Simulation summary

La2ZnO2 (space group I4/mmm, tetragonal) by r2SCAN → cell volume (10 atoms) 219.8 Å³
CdTi2O5 (space group Cmcm, orthorhombic) by SevenNet-0 (machine-learned potential) → unit cell volume (32 atoms) 485.8 Å³
RbTaCl6 (space group F-43m, cubic) by r2SCAN+rVV10 → cell volume V (32 atoms) 964.5 Å³
Zr2NbNi2 (space group Immm, orthorhombic) by PBEsol → unit cell volume 167.9 Å³, number of atoms in the cell 10, volume per atom 16.79 Å³
LiYSe2 (space group I41/amd) by mBEEF → conventional cell volume (Z = 4) 375.3 Å³
delafossite AgInO2 (space group R-3m, rhombohedral) by vdW-DF-cx → unit cell volume (hexagonal axes, 12 atoms) 176.6 Å³
Al4N3As (space group Pmm2) by HSE06 → volume of the conventional unit cell (Z = 1) 100.7 Å³
Ca2TiIr3 (space group P6_3/mmc, hexagonal) by r2SCAN → volume of the conventional unit cell (12 atoms) 217.0 Å³
KYTe2 (space group R-3m) by PBEsol → unit cell volume (hexagonal axes) 409.9 Å³, number of atoms in the cell 12
AuAsO2 (space group P2_1/m, monoclinic) by PBEsol → unit cell volume (8 atoms) 115.8 Å³
fcc Ir (space group Fm-3m) by PBE → unit cell volume 57.58 Å³, number of atoms in the cell 4, volume per atom 14.39 Å³
Pb2TiMnO6 (space group P4/mmm, tetragonal) by LDA → unit cell volume 112.9 Å³, number of formula units Z 1